Compound & Symmetry & Method & Unit-cell volume (Z = 4) [Å³] & Volume per atom [Å³] \\
\hline
RuSeS & P2₁3, cubic & HSE06 & 191.9 & 15.99 \\